First-principles data

Task: estimate the SevenNet-l3i5 (machine-learned potential) result for MgCaLi₂F₆ [R3].
Answer: volume of the unit cell (hexagonal axes) 349.5 Å³ and number of atoms in the cell 30

Task: estimate the r2SCAN+D3(BJ) result for TaZrHfSe₆ [R3].
Answer: cell volume V (hexagonal axes, 27 atoms) 648.5 Å³

Q: What does r2SCAN+rVV10 give for Ra3Ba3Sb2N2 [P-6m2]?
A: The unit cell volume (Z = 1) is 340.9 Å³ and the volume per atom is 34.09 Å³.

Q: What does CHGNet 0.3.0 (machine-learned potential) give for Zn₃Ca₂O₅ [Immm]?
A: The cell volume V (20 atoms) is 245.0 Å³ and the volume per atom is 12.25 Å³.

Q: What does SevenNet-0 (machine-learned potential) give for AlGaInP₃ [P3m1]?
A: The cell volume (Z = 1) is 135.6 Å³.

Task: estimate the r²SCAN result for CdMnNaGe₂ [P2₁/m].
Answer: conventional cell volume 211.7 Å³, number of formula units Z 2 and volume per atom 21.17 Å³

Q: What does r²SCAN give for Mo₆NiTe₈ [P1]?
A: The cell volume is 370.7 Å³ and the number of formula units Z is 1.

Task: estimate the r²SCAN result for BeLi₁₆Cl₁₈ [C222].
Answer: unit cell volume 1441 Å³ and number of formula units Z 2

Task: estimate the PBE result for PtPd₃Ge₂Si₂ [Pm].
Answer: cell volume V (Z = 1) 128.4 Å³

Q: What does LDA give for B1 lead sulphide?
A: The unit cell volume is 198.5 Å³ and the number of formula units Z is 4.

Task: estimate the SOGGA result for BaPb2Ag3O6 [C2/m].
Answer: cell volume 371.3 Å³ and number of formula units Z 2

Task: estimate the r²SCAN result for TlLiSe [P4/nmm].
Answer: unit-cell volume (Z = 2) 146.6 Å³

Q: What does LDA give for L12 Pt₃Y [Pm3̄m]?
A: The unit cell volume (Z = 1) is 65.49 Å³.

Q: What does r²SCAN give for AgMgF6 [P-31c]?
A: The cell volume (16 atoms) is 194.4 Å³.

Task: estimate the r²SCAN result for Cs3Hg6Tl [R-3m].
Answer: unit cell volume (hexagonal axes, 30 atoms) 1235 Å³ and volume per atom 41.17 Å³

Q: What does PET-OMat-S (machine-learned potential) give for Fe2CoPd [P4/mmm]?
A: The unit cell volume (Z = 1) is 50.71 Å³ and the volume per atom is 12.68 Å³.

Q: What does r²SCAN give for VBO₄ [I4̄]?
A: The unit cell volume (Z = 2) is 167.9 Å³.

Task: estimate the PBE+D4 result for magnesium silicon nitride (MgSiN₂) [R3m].
Answer: unit-cell volume (hexagonal axes) 131.4 Å³, number of atoms in the cell 12 and volume per atom 10.95 Å³

Task: estimate the r2SCAN+U result for PuLiCl₅ [C2/c].
Answer: cell volume V (28 atoms) 861.6 Å³

Q: What does LDA give for CdEuGeS₄ [Ama2]?
A: The unit cell volume is 613.8 Å³ and the number of formula units Z is 4.

Q: What does PET-MAD-S 1.6 (machine-learned potential) give for 14H-silicon carbide?
A: The volume of the unit cell is 289.8 Å³ and the number of formula units Z is 14.

Task: estimate the AM05 result for Rh₂Sb [Fm3̄m].
Answer: volume of the conventional unit cell 217.2 Å³ and number of atoms in the cell 12

Task: estimate the PET-OMat-S (machine-learned potential) result for RbGeP [R3m].
Answer: volume of the conventional unit cell (hexagonal axes) 250.9 Å³ and number of atoms in the cell 9

Task: estimate the r²SCAN result for CuCr2Se4 [Fd-3m].
Answer: conventional cell volume 1117 Å³ and number of atoms in the cell 56

Task: estimate the r2SCAN+rVV10 result for TlK₂Sb [Fm3̄m].
Answer: volume of the unit cell 547.2 Å³, number of formula units Z 4 and volume per atom 34.20 Å³

Q: What does PET-OMat-S (machine-learned potential) give for Ga₃RhIr₂Zr₃ [P6̄2m]?
A: The conventional cell volume (Z = 1) is 155.6 Å³ and the volume per atom is 17.29 Å³.

Task: estimate the r2SCAN+U result for V₄LiOF₇ [P4mm].
Answer: unit cell volume (13 atoms) 150.0 Å³

Task: estimate the r2SCAN+rVV10 result for Ga₂Se₅ [C2].
Answer: cell volume V 352.9 Å³, number of atoms in the cell 14 and volume per atom 25.21 Å³

Task: estimate the WC result for MgSc2Sn2 [P4/mbm].
Answer: cell volume 227.6 Å³, number of atoms in the cell 10 and volume per atom 22.76 Å³

Q: What does MACE-MPA-0 (machine-learned potential) give for Sr2Pd2Mg [C2/c]?
A: The cell volume V (Z = 4) is 528.9 Å³ and the volume per atom is 26.45 Å³.

Q: What does r²SCAN give for Cu₈SiGe₃S₁₂ [P1]?
A: The volume of the conventional unit cell (24 atoms) is 454.8 Å³.

Task: estimate the r²SCAN result for Mo₃Na₂Se₄ [P1̄].
Answer: unit cell volume 375.1 Å³ and number of formula units Z 2